DFT results

According to r²SCAN+U, Ta2W2O11 (C2) has a shear modulus μ of 66 GPa and a modulus of elasticity in tension of 178 GPa.
At the DFT (r2SCAN) level, orthorhombic La2Si4CN6 (Pnma) shows an occupation n_2p per C atom of 3.8, a VBM-referenced center of mass of the occupied C 2p partial DOS of -3.06 eV, an occupation n_2p per N atom of 4.3 and a VBM-referenced center of mass of the occupied N 2p partial DOS of -2.73 eV.
At the DD-RSH-CAM level, a Cl dopant on a S site in tetragonal SrCuSF (P4/nmm) shows a (+1/-1) transition level above the valence band of 2.94 eV and a (+1/-1) transition level below the conduction band of 0.99 eV.
According to vdW-DF-cx, trigonal InGa2AsSb2 (P3m1) (under biaxial strain of -1.5% in the (10-10) plane) has a density of states N(E) averaged over approximately E_F ± 0.2 eV of 0.073 states/eV per atom.
At the r²SCAN+rVV10 level, orthorhombic Y3AlS (Pnma) shows an EFG V_zz (Al) of 2.62 ×10²¹ V/m², an electric field gradient asymmetry η at the aluminum nucleus of 0.51, an Al quadrupolar coupling constant C_Q (absolute value) of 9.28 MHz, a highest nuclear quadrupole resonance frequency of aluminum of 2.66 MHz, an EFG V_zz (S) of 0.70 ×10²¹ V/m² and an electric field gradient asymmetry η at the sulfur nucleus of 0.62.
According to r²SCAN+U, triclinic La5NiRe3O16 (P-1) has an effective density of states in the valence band at room temperature of 2.4e+20 cm⁻³, a VB1–VB2 splitting in the spin channel of the VBM of 0.20 eV and an energy offset to the valence-band maximum of the other spin channel of 0.31 eV.
At the DFT (r2SCAN) level, orthorhombic YAuGa2 (Cmcm) shows an average volume per atom of 19 Å³/atom.
At the r²SCAN+rVV10 level, CdZrI6 (P-31m) shows an E_form of -0.9 eV per atom.
According to r²SCAN+rVV10, Ia-3 Dy2O3(110) on Fm-3m Ar(110) has a separation work of 0.191 J m⁻², a minimum interfacial distance of 3.02 Å and an interfacial dipole energy of 0.383 eV.
According to DFT (PBEsol), monoclinic CaPb2SnTe4 (P2/m) (under uniaxial strain of +2.4% in the [001] direction) has a lowest optical phonon frequency at Γ (imaginary shown as negative) of 20.66 cm-1.
At the DFT (r2SCAN) level, monoclinic Na3AlO3 (P2_1/c) shows a conduction-band effective mass of 0.43 m0.
According to r²SCAN shifted to the HSE06 gap, monoclinic CaGa4O7 (C2/c) has a direct absorption edge (α = 1 μm⁻¹) of 4.63 eV, a calculated absorption onset relative to the band gap of 0.15 eV, a direct absorption edge (α = 10 μm⁻¹) of 5.53 eV, an α_dir(589 nm) of 0.00 per μm and an ideal solar conversion efficiency of a 0.5 micron thick PV cell without phonon-assisted absorption of 0.0 %.